Computed values

- orthorhombic SrCaCu₁₀ (Pmmm): r2SCAN meta-GGA reflectance at 450 nm 55 %, reflectance at 550 nm 63 %, reflectance at 633 nm 65 %, reflectance at 650 nm 68 %
- CsRbGd2O4 (P-6m2): r²SCAN shifted to the HSE06 gap long-wavelength refractive index 1.91, clamped-ion dielectric permittivity ε(∞) 3.64, n(589 nm) 1.94, birefringence in the long-wavelength limit 0.062, birefringence at 589 nm 0.066, reciprocal dispersive power 36
- Sc4MgRu5 (P4/mmm), 99Ru Mössbauer spectrum: r2SCAN meta-GGA mean isomer shift δ with respect to metallic ruthenium -0.18 mm/s
- Rb2MnFeCl6 (Immm): r²SCAN+U+rVV10 electron effective mass for density of states calculations 2.1 m_0, effective density of states in the conduction band at 300 K 7.6e+19 cm⁻³, energy separation to the next conduction band of the same spin 0.32 eV, exchange splitting between the conduction band minima of the two spin channels 1.07 eV, m_h* 5.7 m_0, valence band DOS mass 3.0 m_0
- rhombohedral Zr₃Pt₄ (R3̄): r2SCAN meta-GGA bulk modulus B_0 188 GPa
- trigonal AlSiCN (P3m1): r²SCAN with the gap of HSE06, with independent particles k_film(193 nm) 0.71, n (film, λ = 193 nm) 3.33
- Ba4InO (I41/a): r2SCAN meta-GGA density of states within about 0.4 eV of the Fermi energy 0.912 states/eV per atom
- monoclinic Ti₃O₃N₂ (Cm): r2SCAN meta-GGA refractive index for light polarized at θ = 85° from z and φ = 180° from x 2.576, refractive index for light polarized at θ = 5° from z and φ = 0° from x 2.787, index of refraction for b-polarized light 3.038
- Cs2NaBiCl6 (Fm-3m), electrons: r²SCAN + spin-orbit coupling thermopower S with 1e+18 carriers/cm³ at 600 K -682 μV/K, thermopower S with 1e+19 carriers/cm³ at 600 K -484 μV/K, thermopower S with 1e+20 carriers/cm³ at 600 K -290 μV/K, thermopower S with 1e+21 carriers/cm³ at 600 K -112 μV/K
- RbBeInF6 (P21/m): r2SCAN meta-GGA F 2p electron count per atom (filled states) 5.6, occupied F 2p band center relative to the valence band maximum -1.39 eV
- 2H-tungsten disulfide (P6₃/mmc), vacancy-carbon pair (VS–CS): HSE06 hybrid DFT (remark: shallow levels aren't counted) highest stable charge state q_max 0 e, min. stable charge state -1 e
- monoclinic Ba₂Pt₆SnSb (C2/m): r2SCAN meta-GGA EFG V_zz (Sb) 6.72 ×10²¹ V/m², EFG asymmetry parameter η at the Sb site 0.23, unsigned quadrupole coupling constant (QCC) of Sb 88.2 MHz, highest ν_NQR(Sb) 26.2 MHz
- monoclinic BaI₂·2H₂O (C2/c): r2SCAN meta-GGA ratio of bulk modulus to shear modulus 2.17, longitudinal sound velocity 3.03 km/s, S-wave velocity V_S 1.62 km/s, mean acoustic wave velocity 1.81 km/s, characteristic Debye temperature Θ 202 K, minimum lattice thermal conductivity 0.49 W m⁻¹ K⁻¹
- monoclinic Cu₂B₂Se₃S (C2): r2SCAN meta-GGA square root of the a-axis mean-square displacement of Cu at 298 K 0.104 Å, rms displacement of Cu along the b axis at 298 K 0.097 Å, square root of the c-axis mean-square displacement (MSD) of Cu at 298 K 0.103 Å, square root of the a-axis mean-square displacement of B at 298 K 0.079 Å, rms displacement of B along the b axis at 298 K 0.081 Å, square root of the c-axis mean-square displacement (MSD) of B at 298 K 0.080 Å
- triclinic Ga₆Al₂P₇Sb (P1), indium atom occupying an aluminum lattice site (InAl) (next to 2 P and 2 Sb), 1-in-4 replacement: HSE06 hybrid DFT calculated largest eigenvalue gap in the neighborhood of the Fermi level 1.228 eV, calculated gap between the highest occupied and lowest unoccupied levels 1.228 eV
- orthorhombic perovskite calcium zirconate, iron atom occupying a zirconium lattice site (FeZr), at the allowed chemical potentials that minimize its formation energy: r²SCAN with HSE06 band edges defect formation energy at the valence band maximum (q = -1) 3.10 eV, defect formation energy at the valence band maximum (q = -2) 7.25 eV
- tetragonal YMgIn₂ (P4/mmm): r2SCAN meta-GGA shortest Mg–In bond length 3.22 Å, shortest Y–In bond length 3.22 Å
- monoclinic InAu₂SbBi₂ (Cm): vdW-DF3-opt2 calculated energy gap 0.00 eV
- hafnon (hafnium silicate), vacancy-fluorine pair (VSi–FO): r2SCAN meta-GGA (remark: F_O–v_Si can rearrange into a lower defect) metastable (2-/-) defect level above the top of the valence band 1.50 eV, metastable (3-/2-) defect level above the top of the valence band 1.93 eV
- monoclinic Li₂CrVSe₄ (P2/m): r2SCAN meta-GGA magnetic moment at the Cr site 2.97 Bohr magnetons, magnetic moment at the V site 1.88 Bohr magnetons
- orthorhombic TmYAg₂Se₄ (Cmm2): r2SCAN meta-GGA Ag 4d electron count per atom (filled states) 9.8, occupied Ag 4d band center relative to the valence band maximum -3.80 eV, Tm 5d electron count per atom (filled states) 1.8, Y 4d electron count per atom (filled states) 1.8, Se 4p electron count per atom (filled states) 4.8, occupied Se 4p band center relative to the valence band maximum -2.84 eV
- tetragonal Al₄P₃As (P4̄m2), gallium atom occupying an aluminum lattice site (GaAl) (next to 4 P), 1-in-16 replacement: GGA-PBEsol substitution energy 0.37 eV
- trigonal Li₃LaAs₂ (P3̄m1): HSE06 hybrid DFT calculated energy gap 0.85 eV
- triclinic C₁₃H₁₈N₄O₂S (P1̄): r²SCAN+rVV10 electron effective mass for density of states calculations 9.4 m_0, effective density of states in the conduction band at 300 K 7.2e+20 cm⁻³, CB1–CB2 separation 0.01 eV, m_h* 25 m_0, valence band DOS mass 9.1 m_0, effective valence band density of states (300 K) 6.9e+20 cm⁻³